DFT-PBEsol gives orthorhombic Ca₃Mg₃Ni₄O₁₂ in No. 65 a volume of the conventional unit cell of 477.0 Å³ and a number of formula units Z of 2.
MACE-MPA-0 (machine-learned potential) predicts that tetragonal PbTe₂ in No. 140 has a unit cell volume (Z = 4) of 414.6 Å³.
DFT (r2SCAN) gives tetragonal NbVCo₄Zn₂ in No. 123 a unit cell volume (8 atoms) of 98.56 Å³.
DFT-PBEsol predicts that Cu6Se in R-3m has a volume of the conventional unit cell (hexagonal axes, 21 atoms) of 264.4 Å³ and a volume per atom of 12.59 Å³.
r2SCAN+U gives MnMoSCl3 in Pm a unit-cell volume (Z = 2) of 274.6 Å³.
rSCAN predicts that trigonal B₆AsP₂Sb₃ in No. 157 has a volume of the conventional unit cell of 181.5 Å³ and a number of atoms in the cell of 12.
DFT-PBEsol gives hexagonal Ta₂Ti₃N₅ in No. 187 a unit-cell volume of 100.0 Å³, a number of atoms in the cell of 10 and a volume per atom of 10.00 Å³.
PET-OMat-S (machine-learned potential) predicts that Mn3Ge2 in R-3m has a cell volume V (hexagonal axes) of 412.8 Å³ and a number of atoms in the cell of 30.
hybrid DFT (HSE06) predicts that monoclinic Ge(TeO₃)₂ in No. 14 has a unit-cell volume (Z = 2) of 278.5 Å³.
DFT-PBE gives rock-salt indium(III) arsenide in No. 225 a unit cell volume of 191.6 Å³ and a number of atoms in the cell of 8.
PET-OMat-S (machine-learned potential) gives NiRu in R-3m a cell volume (hexagonal axes, 6 atoms) of 74.77 Å³.
DFT (r2SCAN) gives orthorhombic LaSn₂Se₂I₃ in No. 63 a volume of the unit cell of 1125 Å³, a number of atoms in the cell of 32 and a volume per atom of 35.17 Å³.